First-principles data

tin oxide (SnO2) [P6322] was studied in MACE-MPA-0+D3(BJ) (machine-learned potential), where its volume of the conventional unit cell equals 293.3 Å³ and its number of formula units Z equals 4.

PbRbI2Br [Pmmm] was studied in PET-OMAD-S+D3(BJ) (machine-learned potential), where its cell volume V (5 atoms) equals 201.9 Å³.

Within GGA-PBEsol, cesium mercury indium bromide (Cs2HgInBr6) [P4/mmm] is found to have a unit cell volume of 348.5 Å³ and a number of atoms in the cell of 10.

Mn3FeV2Al2 intermetallic [Fmmm] was studied in r²SCAN (remark: doubtful), where its volume of the unit cell (Z = 4) equals 434.7 Å³ and its volume per atom equals 13.59 Å³.

silver gold tin antimonide (Ag3AuSn4Sb4) [P-43m] was studied in HSE, where its unit cell volume (12 atoms) equals 317.2 Å³.

URuIr2 [P4/mmm] was studied in r²SCAN, where its unit cell volume equals 64.16 Å³, its number of formula units Z equals 1 and its volume per atom equals 16.04 Å³.

Cd8S7Se [P3m1] was studied in PET-OMAD-S (machine-learned potential), where its unit cell volume equals 402.3 Å³, its number of formula units Z equals 1 and its volume per atom equals 25.15 Å³.

francium cesium manganese fluoride (FrCsMnF5) [Pmmm] was studied in r2SCAN+rVV10, where its cell volume equals 172.4 Å³ and its number of atoms in the cell equals 8.

Within r²SCAN, strontium hafnium oxide (Sr3Hf2O7) [Ccce] is found to have a cell volume V (48 atoms) of 697.9 Å³.

Cu3PS4 [Pmn21] was studied in r2SCAN0, where its conventional cell volume (16 atoms) equals 277.6 Å³.

Within HSE, tetragonal HfO2 is found to have a conventional cell volume of 65.15 Å³, a number of atoms in the cell of 6 and a volume per atom of 10.86 Å³.

TiC5H5Cl3 [P21/m] was studied in r2SCAN+rVV10, where its unit cell volume equals 388.9 Å³ and its number of atoms in the cell equals 28.

Within PET-OMAD-S (machine-learned potential), IrSiP [Pmn21] is found to have a unit cell volume (6 atoms) of 89.38 Å³ and a volume per atom of 14.90 Å³.

Within rVV10, Ge2S3Se [Pm] is found to have a volume of the unit cell of 127.6 Å³ and a number of formula units Z of 1.

Ag2AuTlTiS4 [P-42m] was studied in GGA-PBEsol, where its cell volume equals 219.3 Å³ and its number of atoms in the cell equals 9.

Within DFT-LDA, PbCdSSe [R3m] is found to have a conventional cell volume (hexagonal axes, Z = 3) of 276.2 Å³.

strontium cadmium phosphide (SrCdP) [P-6m2] was studied in PET-OMat-S (machine-learned potential), where its cell volume (3 atoms) equals 78.44 Å³.

Within PET-OMat-S (machine-learned potential), zinc-blende CdSe is found to have a volume of the unit cell of 239.2 Å³ and a number of atoms in the cell of 8.

Within vdW-DF3-opt1, Ca2Na2PAs [P4mm] is found to have a unit cell volume of 169.8 Å³ and a number of formula units Z of 1.

Within PET-MAD-S 1.6 (machine-learned potential), Ge5Si3 [P3m1] is found to have a conventional cell volume of 173.9 Å³ and a number of formula units Z of 1.

YbCd6 [I23] was studied in GGA-PBEsol, where its unit cell volume (168 atoms) equals 3664 Å³.

Within SevenNet-l3i5 (machine-learned potential), LiIrSe2 [P-3m1] is found to have a unit cell volume (4 atoms) of 76.38 Å³.

yttrium tantalum gallium nitride (Y2Ta4Ga3N3) [C2/c] was studied in r²SCAN, where its unit-cell volume (Z = 4) equals 725.3 Å³.

nickel molybdenum phosphide (NiMoP2) [P63/mmc] was studied in optB88-vdW, where its cell volume equals 111.0 Å³ and its number of formula units Z equals 2.